With r²SCAN+U, we obtain for monoclinic Co₃Na₅F₁₄ (P2₁/c) an E_above_hull of 4 meV/atom and a calculated density of 3.41 g/cc.

With r²SCAN+rVV10, we obtain for gamma-glycine (C₂H₅O₂N) (P3₁) an E_above_hull of 89 meV/atom, an E_coh per atom of 4.40 eV/atom and a calculated density of 1.67 g/cc.

With r²SCAN+rVV10, we obtain for trigonal Mg₅CaSb₄ (P-3m1) an E_above_hull of 5 meV/atom, an E_coh per atom of 2.93 eV/atom, a calculated density of 3.99 g/cc and a formation energy E_f calculated with spin–orbit coupling (SOC) of -0.681 eV/atom.

With r²SCAN+U, we obtain for trigonal Np₂CaK₃O₉ (P3m1) an E_above_hull of 59 meV/atom and a calculated density of 5.50 g/cc.

With r²SCAN+rVV10, we obtain for triclinic Ag₂LiIBr₆ (P1) an E_above_hull of 66 meV/atom, an E_coh per atom of 2.31 eV/atom, a calculated density of 4.79 g/cc and a formation energy E_f calculated with spin–orbit coupling (SOC) of -0.482 eV/atom.

Calculations on monoclinic GaAuS₂ (Pc) with r2SCAN yield an E_above_hull of 80 meV/atom, an E_coh per atom of 3.51 eV/atom, a calculated density of 6.19 g/cc and a formation energy E_f calculated with spin–orbit coupling (SOC) of -0.459 eV/atom.

With r²SCAN+U, we obtain for monoclinic PdFeTeO₆ (C2) an E_above_hull of 66 meV/atom, a calculated density of 6.27 g/cc and a formation energy E_f calculated with spin–orbit coupling (SOC) of -1.079 eV/atom.

Calculations on orthorhombic HfAg₂Rb₂Se₄ (C222) with r²SCAN+rVV10 yield an E_above_hull of 0.0 meV/atom, an E_coh per atom of 3.94 eV/atom, a calculated density of 5.54 g/cc and a formation energy E_f calculated with spin–orbit coupling (SOC) of -1.109 eV/atom.

Calculations on tetragonal VErO₄ (I4₁/amd) with r2SCAN (remark: 4f levels left out) yield an E_above_hull of 0.0 meV/atom and a calculated density of 6.03 g/cc.

With r2SCAN, we obtain for MgRh2SnO6 (R3) an E_above_hull of 19 meV/atom, an E_coh per atom of 4.88 eV/atom, a calculated density of 6.78 g/cc and a formation energy E_f calculated with spin–orbit coupling (SOC) of -1.589 eV/atom.

With r2SCAN, we obtain for orthorhombic SiO₂ (Ibam) an E_above_hull of 0.0 meV/atom, an E_coh per atom of 6.47 eV/atom and a calculated density of 2.57 g/cc. Experimentally, SiO2 (amorphous, fused quartz glass) has a density of 2.2 g/cm³ (293 K). Experimentally, SiO2 (quartz, P3121) has a cohesive energy of 434 kcal/mol.

With r2SCAN, we obtain for trigonal NpU₂K₃O₉ (P-3m1) an E_above_hull of 13 meV/atom, an E_coh per atom of 6.02 eV/atom, a calculated density of 6.79 g/cc and a formation energy E_f calculated with spin–orbit coupling (SOC) of -3.155 eV/atom.

With r2SCAN, we obtain for trigonal HfRb₂F₆ (P-3m1) an E_above_hull of 0.0 meV/atom, an E_coh per atom of 5.16 eV/atom, a calculated density of 4.99 g/cc and a formation energy E_f calculated with spin–orbit coupling (SOC) of -3.699 eV/atom.

With r²SCAN+rVV10, we obtain for monoclinic ZrSrK₂Se₄ (P2/m) an E_above_hull of 27 meV/atom, an E_coh per atom of 4.34 eV/atom and a calculated density of 4.11 g/cc.

Calculations on Mg3BiSb (P21/m) with r²SCAN+rVV10 yield an E_above_hull of 31 meV/atom, an E_coh per atom of 2.53 eV/atom, a calculated density of 4.53 g/cc and a formation energy E_f calculated with spin–orbit coupling (SOC) of -0.356 eV/atom.

Calculations on triclinic ReTe₂Cl₁₂ (P-1) with r²SCAN+rVV10 yield an E_above_hull of 0.0 meV/atom, an E_coh per atom of 2.77 eV/atom, a calculated density of 3.56 g/cc and a formation energy E_f calculated with spin–orbit coupling (SOC) of -0.839 eV/atom.

With r²SCAN+rVV10, we obtain for CsNa3Pb4Br12 (Im-3) an E_above_hull of 59 meV/atom, an E_coh per atom of 3.05 eV/atom, a calculated density of 4.71 g/cc and a formation energy E_f calculated with spin–orbit coupling (SOC) of -1.278 eV/atom.

With r2SCAN, we obtain for monoclinic TlNaK₂O₃ (P2₁/c) an E_above_hull of 1 meV/atom, an E_coh per atom of 3.18 eV/atom, a calculated density of 4.49 g/cc and a formation energy E_f calculated with spin–orbit coupling (SOC) of -1.261 eV/atom.

Calculations on orthorhombic GaLi₂NaSb₂ (Pmc2₁) with r2SCAN yield an E_above_hull of 52 meV/atom, an E_coh per atom of 2.54 eV/atom, a calculated density of 4.25 g/cc and a formation energy E_f calculated with spin–orbit coupling (SOC) of -0.518 eV/atom.

With r2SCAN, we obtain for orthorhombic GaCu₂LaSr₂O₇ (Ima2) an E_above_hull of 0.0 meV/atom, an E_coh per atom of 5.26 eV/atom and a calculated density of 5.91 g/cc.

With r²SCAN+rVV10, we obtain for monoclinic HgPF₆Cl (C2) an E_above_hull of 0.0 meV/atom, an E_coh per atom of 3.52 eV/atom, a calculated density of 4.89 g/cc and a formation energy E_f calculated with spin–orbit coupling (SOC) of -2.303 eV/atom.

With r²SCAN+rVV10, we obtain for orthorhombic C₉H₁₂N₄S₂ (Fdd2) an E_above_hull of 183 meV/atom, an E_coh per atom of 4.60 eV/atom and a calculated density of 1.53 g/cc.

Calculations on Ra3SrSe4 (Cmmm) with r²SCAN+rVV10 yield an E_above_hull of 28 meV/atom, an E_coh per atom of 4.48 eV/atom, a calculated density of 6.04 g/cc and a formation energy E_f calculated with spin–orbit coupling (SOC) of -2.258 eV/atom.

With r²SCAN+rVV10, we obtain for cubic ReK₂Cl₆ an E_above_hull of 0.0 meV/atom, an E_coh per atom of 3.60 eV/atom, a calculated density of 3.44 g/cc and a formation energy E_f calculated with spin–orbit coupling (SOC) of -1.627 eV/atom. As measured, it has a density of 3.34 g/cm³ and a formation enthalpy of -1310.4 kJ/mol, or -1.509 eV/atom (298 K).